With DFT-r2SCAN, we obtain for the 151Eu Mössbauer spectrum of EuRhF6 in Fm-3m an isomeric shift of Eu referred to EuF3 of -1.1 mm/s.
With DFT-r2SCAN, we obtain for Mg3Si2As4 in C2/c, No. 15 a formation energy of -0.42 eV per atom.
Calculations on MgSiO3 in Pbcn with DFT-r2SCAN yield a NN Si–O separation of 1.59 Å and a NN Mg–O separation of 2.01 Å.
With DFT-r2SCAN, we obtain for Zr6AgAs2 in P-62m a NN Zr–Ag separation of 2.73 Å and a NN Zr–As separation of 2.81 Å.
Calculations on Zn2Sn2AsP3 in C2, No. 5 with DFT-r2SCAN yield a shear modulus of 41.5 GPa, an elastic modulus of 104 GPa, a Poisson's ratio of 0.25, a D_calc of 4.79 g/cm3, an inverse volume compressibility of 70.6 GPa and an elastic anisotropy index Aᵁ of 0.56.
Calculations on Cu4O(SeO3)3 in P-1, No. 2 with r2SCAN shifted to the HSE06 gap yield a direct absorption onset at α = 1 μm⁻¹ of 3.29 eV, a calculated blueshift of the absorption onset from the bandgap of 0.06 eV, a direct absorption onset at α = 10 μm⁻¹ of 3.47 eV, a direct contribution to the absorption coefficient at 589 nm of 0.00 per μm and a η_max of an ideal 0.5 μm thick solar cell (direct transitions only) of 2.2 %.
Calculations on NH4BF4 in Pnma, No. 62 with r2SCAN+rVV10 yield a me* (DOS) of 0.60 m_e, an effective density of states in the conduction band at room temperature of 1.2e+19 per cm³, an E_CB2 − E_CB1 of 1.99 eV, a hole effective mass of 23 m_e, a valence band DOS mass of 17 m_e and a VB effective density of states at room temperature of 1.8e+21 per cm³.
Calculations on PtTeS in P3m1 with rev-vdW-DF2 yield an average volume per atom of 20.9 A^3/atom.
Calculations on Mg2H3F in Cmcm with DFT-r2SCAN yield a r2SCAN band gap without spin-orbit coupling of 4.84 eV.
With r2SCAN+rVV10, we obtain for TlAuBr6 in P-1, No. 2 an occupied Br 4p band center relative to the valence band maximum of -1.52 eV.
Calculations on CaAu3Ge2 in C2/m with DFT-r2SCAN yield an imaginary dielectric function ε2 (interband only) at 3 eV of 11 and an imaginary dielectric function ε2 (interband only) at 5 eV of 6.3.
Calculations on La3RhSn2 in Pnma, No. 62 with DFT-r2SCAN yield a DOS at the Fermi level of 0.14 per eV per atom.
With DFT-r2SCAN, we obtain for AcRhSnO6 in P-31c, No. 163 a formation energy of -1.94 eV per atom.
With r2SCAN+rVV10, we obtain for ordered Sr0.8Ca0.2Te in I4/mmm, No. 139 (600 K) a frequency ω at which the normalized cumulative κL reaches 50% of 53 cm^-1 and a frequency ω at which the normalized cumulative κL reaches 90% of 93 cm^-1.
With r2SCAN+U, we obtain for MnO(SO4) in Pnma, No. 62 an energy offset ΔE to the next same-spin valence band of 0.00 eV.
Calculations on La8Sc8SbAsSe12S8Br2 in P1, No. 1 with DFT-r2SCAN yield a compression modulus of 68 GPa.